Computed values

Task: estimate the r2SCAN meta-GGA result for Y2Sc3Ir2 (C2/m, #12).
Answer: energy above the ground-state hull 55 meV atom⁻¹, atomization energy per atom 5.63 eV per atom, DOS at EF 0.89 per eV per atom, bare Sommerfeld coefficient 14.77 mJ/(mol K²), density ρ 7.18 g cm⁻³ and DFT+SOC formation energy -0.685 eV per atom

Task: estimate the r2SCAN meta-GGA result for Mg8CuIn2 (Immm, #71).
Answer: energy above the ground-state hull 36 meV atom⁻¹, atomization energy per atom 2.10 eV per atom, DOS at EF 0.33 per eV per atom, bare Sommerfeld coefficient 8.6 mJ/(mol K²) and density ρ 3.44 g cm⁻³

Task: estimate the r²SCAN+rVV10 result for tin sesquiselenide (Sn2Se3) (Cc, #9).
Answer: CV,m at 50 K 62.0 J/(mol K), CV,m at 100 K 95.5 J/(mol K), CV,m at 200 K 115.5 J/(mol K), CV,m at 298 K 120.0 J/(mol K), CV,m at 600 K 123.5 J/(mol K) and CV,m at 1000 K 124.5 J/(mol K)

Task: estimate the PBEsol+DMFT result for ZrSc2Ir6Co3 (C2/m).
Answer: coefficient of the T-linear term in the electronic heat capacity 66.80 mJ/(mol K²)

Q: What does PBEsol+DMFT give for Ru2Ir9Co (P4/mmm, #123) (biaxial ε∥ = +2.4%, (001) plane)?
A: The coefficient of the T-linear term in the electronic heat capacity is 32.50 mJ/(mol K²).

Q: What does r2SCAN meta-GGA give for CmPd3 (Pm-3m, #221)?
A: The energy above the ground-state hull is 0.0 meV atom⁻¹, the atomization energy per atom is 4.85 eV per atom, the DOS at EF is 0.25 per eV per atom, the bare Sommerfeld coefficient is 0.71 ×10⁻⁴ k_B/K per atom, the density ρ is 13.26 g cm⁻³ and the total magnetization is 0.00 μB per formula unit.

Q: What does r2SCAN meta-GGA give for Ba2Ni2As2N (C2/m, #12)?
A: The energy above the ground-state hull is 37 meV atom⁻¹, the atomization energy per atom is 4.18 eV per atom, the DOS at EF is 0.58 per eV per atom, the bare Sommerfeld coefficient is 9.52 mJ/(mol K²) and the density ρ is 6.26 g cm⁻³.

Q: What does r²SCAN+rVV10 give for ordered Mg0.75Hg0.25Se (Pmn2_1, #31)?
A: The CV,m at 50 K is 17.4 J/(mol K), the CV,m at 100 K is 31.0 J/(mol K), the CV,m at 200 K is 42.8 J/(mol K), the CV,m at 298 K is 46.4 J/(mol K), the CV,m at 600 K is 49.0 J/(mol K) and the CV,m at 1000 K is 49.6 J/(mol K).

Q: What does r²SCAN+rVV10 give for Zr0.41Si0.33Hf0.26Ox glass (remark: a learned potential made the glass)?
A: The phonon contribution to the entropy at 300 K is 2.13 k_B per atom and the ZPE is 79.7 meV atom⁻¹.

Task: estimate the r2SCAN meta-GGA result for TaCu2Zn3 (P4/mmm, #123).
Answer: energy above the ground-state hull 39 meV atom⁻¹, atomization energy per atom 3.44 eV per atom, DOS at EF 0.33 per eV per atom, bare Sommerfeld coefficient 4.62 mJ/(mol K²), density ρ 10.32 g cm⁻³ and DFT+SOC formation energy -0.084 eV per atom

Q: What does PBEsol+DMFT give for SnSiCo6Ge4 (P6/mmm, #191)?
A: The coefficient of the T-linear term in the electronic heat capacity is 10.68 mJ/(mol K²).

Q: What does r2SCAN meta-GGA give for ordered Hf0.8Ti0.2Zn (P4/mmm, #123)?
A: The energy above the ground-state hull is 18 meV atom⁻¹, the atomization energy per atom is 3.98 eV per atom, the DOS at EF is 0.24 per eV per atom, the bare Sommerfeld coefficient is 1.12 mJ/(mol K²), the density ρ is 10.54 g cm⁻³ and the DFT+SOC formation energy is -0.233 eV per atom.